{"compound": "Sc₂PbSnO₆", "space_group": "#146", "method": "r²SCAN", "cell volume (hexagonal axes) [Å³]": 391.6, "number of atoms in the cell": 30}
{"compound": "Li₂PbPBi", "space_group": "#99", "method": "PET-MAD-S 1.6 (machine-learned potential)", "cell volume (Z = 1) [Å³]": 123.3, "volume per atom [Å³]": 24.65}
{"compound": "MgCdZn₂Se₄", "space_group": "#38", "method": "r²SCAN", "unit cell volume [Å³]": 401.1, "number of formula units Z": 2}
{"compound": "B₂PAs", "space_group": "#122", "method": "PET-MAD-S 1.6 (machine-learned potential)", "unit cell volume [Å³]": 201.9, "number of formula units Z": 4, "volume per atom [Å³]": 12.62}